Crystal; Symmetry; System; Functional; Volume [Å³ per atom]
Be3Co4B; P4/mmm, no. 123; -; DFT-PBEsol; 8.1
MgP2; Pna21, no. 33; -; DFT-r2SCAN; 23.1
YPd2Cu3; P6/mmm; -; DFT-r2SCAN; 15.8
BiCu2Hg; Pmmn, no. 59; -; PET-OMat-S (machine-learned potential); 20.4
CsBaBr3; I4/mcm; -; HISS; 46.1
Sn4Zn4Sr3; Immm, no. 71; -; DFT-r2SCAN; 26.6
CrTiBr5; Immm; -; DFT-r2SCAN; 30.2
ordered YIn1.5Ga1.5N4; P3m1, no. 156; -; Hartree-Fock; 14.8
AlNiCoTa; F-43m, no. 216; superlattice, 1/1 stacking; DFT (LDA); 12.5
Ga3N2As; R3, no. 146; at 4.5 GPa; DFT-r2SCAN; 14.2
ordered Sr0.25Ca0.75Rh2; R3m, no. 160; -; DFT-r2SCAN; 17.9
Hg8Mg7PbO16; C2/m, no. 12; -; DFT-PBEsol; 14.0